Q: What does LDA give for neutral Sb on the As site in Al3AsSb2 (Imm2) (30-atom supercell, elemental reference states)?
A: The formation energy is 0.64 eV.

Q: What does PET-OMat-S+D3(BJ) (machine-learned potential) give for a neutral vacancy on the Ga sublattice in InGaO3 (R-3) (40-atom supercell, elemental reference states)?
A: The formation energy is 9.50 eV.

Task: estimate the PBEsol result for neutral Al on the Cu site in AlCu (R-3m) (32-site supercell, μ_Al at the Al-rich limit).
Answer: formation energy 0.09 eV

Q: What does PET-OMAD-S (machine-learned potential) give for a neutral Nb vacancy in NbRu2Al (Fm-3m) (32-atom cell, from the pure elements)?
A: The formation energy is 3.93 eV.

Q: What does PBE give for a neutral vacancy on the Cu sublattice (site 2 of 2) in Cu2O (Cmme) (24-atom supercell at +2.4% equibiaxial strain parallel to (110), O-rich growth conditions)?
A: The formation energy is -0.13 eV.

Q: What does PBE give for a neutral vacancy on the Sn sublattice in ordered Sn0.5Si0.5O2 (Cmmm) (24-atom supercell, elemental reference states)?
A: The formation energy is 7.92 eV.

Q: What does SevenNet-l3i5 (machine-learned potential) give for a neutral vacancy on the Au sublattice (next to 3 Ag, 6 Au and 2 In) in Au3AgIn (P3m1) (30-atom supercell, elemental reference states)?
A: The formation energy is 0.39 eV.

Q: What does r2SCAN give for a neutral Al vacancy (site 2 of 2) in Al2TaNbO8 (Pnc2) (48-atom cell, from the pure elements)?
A: The formation energy is 12.83 eV.

Task: estimate the PBE+D3(BJ) result for neutral W on the Nb site in NbWS4 (P-6m2) (24-atom supercell, elemental reference states).
Answer: formation energy 0.54 eV

Q: What does r2SCAN give for a neutral vacancy on the Hf sublattice in CdHfO3 (R3c) (70-atom supercell, elemental reference states) (remark: doubtful: it includes the strain energy of another functional's geometry)?
A: The formation energy is 18.02 eV.

Q: What does BLYP give for a neutral vacancy on the Ru sublattice in RuCuAl4 (R-3m) (24-atom supercell, elemental reference states) (remark: doubtful: it includes the strain energy of another functional's geometry)?
A: The formation energy is 1.49 eV.

Q: What does PET-OMat-S (machine-learned potential) give for a neutral Ge-on-Si antisite in SiGe5 (I-4m2) (30-atom cell, Ge-rich)?
A: The formation energy is 0.00 eV.

Task: estimate the PET-OMat-S (machine-learned potential) result for a neutral Ta-on-Nb antisite in Ta2NbRu3 (P4/mmm) (24-atom cell, from the pure elements).
Answer: formation energy -0.10 eV

Task: estimate the PBE result for a neutral vacancy on the In sublattice in ordered In0.5Al0.5As0.5Sb0.5 (R3m) (28-atom supercell, elemental reference states).
Answer: formation energy 1.26 eV

Q: What does AM05 give for a neutral In vacancy in chalcopyrite LiInTe2 (I-42d) (32-atom cell, from the pure elements) (remark: doubtful: it includes the strain energy of another functional's geometry)?
A: The formation energy is 2.62 eV.

Task: estimate the PBE+D3(BJ) result for a neutral vacancy on the Se sublattice in ordered CdS0.25Se0.25Te0.5 (P3m1) (32-atom supercell, elemental reference states) (remark: doubtful: it includes the strain energy of another functional's geometry).
Answer: formation energy 2.89 eV